Calculated properties

Formula & Symmetry & Method & Result \\
\hline
SbAl2PAs2 & Imm2 & PET-MAD-S 1.6 (machine-learned potential) & unit-cell volume (12 atoms) 304.7 Å³ \\
MgS & Pm3̄n, No. 223 & DFT-r2SCAN & unit-cell volume 333.4 Å³; number of formula units Z 6; volume per atom 27.78 Å³ \\
Au₃Cu₃Si & R3̄m, No. 166 & DFT-r2SCAN & unit-cell volume (hexagonal axes, Z = 3) 309.1 Å³ \\
Zn₂PdK₂Cl₈ & C2/m, No. 12 & PET-OMat-S (machine-learned potential) & unit-cell volume (26 atoms) 844.3 Å³ \\